Within HSE, tetragonal SnHgCuAgTe4 (I-4, #82) is found to have a conventional cell volume (16 atoms) of 512.7 Å³. Mg6LaZr (P4/mmm) was studied in r²SCAN, where its unit cell volume (Z = 1) equals 192.6 Å³. Li5CoO4 (Aea2) was studied in r²SCAN+U, where its cell volume (Z = 4) equals 378.4 Å³. Within r²SCAN, orthorhombic NbHf3CN3 (Immm, #71) is found to have a conventional cell volume of 185.3 Å³ and a number of atoms in the cell of 16. Within PET-MAD-S 1.6 (machine-learned potential), orthorhombic Sc2GaB2P4N (Imm2, #44) is found to have a unit cell volume (20 atoms) of 327.2 Å³. Within r²SCAN, hexagonal ZnAuLa2Ge2 (P-6m2, #187) is found to have a unit cell volume (Z = 1) of 142.9 Å³. tetragonal CuAlTi2 (P4/mmm, #123) was studied in GGA-PBEsol, where its cell volume (Z = 1) equals 58.87 Å³. Within GGA-PBEsol, Zn2GeVAs4 (I-42m) (remark: not the ground state) is found to have a unit cell volume (16 atoms) of 354.1 Å³. Within HSE, cubic ZnAgHfMg (F-43m, #216) is found to have a unit cell volume of 291.4 Å³ and a number of atoms in the cell of 16. trigonal Pd3Co3Fe2 (P3m1, #156) was studied in SevenNet-0 (machine-learned potential), where its cell volume (8 atoms) equals 106.5 Å³. Within LDA, hexagonal CuLuGe (P6_3mc, #186) is found to have a volume of the unit cell (6 atoms) of 100.7 Å³ and a volume per atom of 16.78 Å³. Cu2In2STe3 (C2) was studied in MS1, where its volume of the conventional unit cell equals 441.2 Å³ and its number of atoms in the cell equals 16. orthorhombic RuYSi (Pnma, #62) was studied in GGA-PBEsol, where its cell volume (12 atoms) equals 209.1 Å³ and its volume per atom equals 17.43 Å³. cubic Sn2Cu (Fm-3m, #225) was studied in r²SCAN+rVV10, where its volume of the conventional unit cell (12 atoms) equals 261.4 Å³. Within r²SCAN, tetragonal CuTh2C2 (I4/mmm, #139) is found to have a unit cell volume (10 atoms) of 179.5 Å³. trigonal GeSi2 (P3m1, #156) was studied in GGA-PBEsol, where its unit cell volume (Z = 4) equals 250.2 Å³.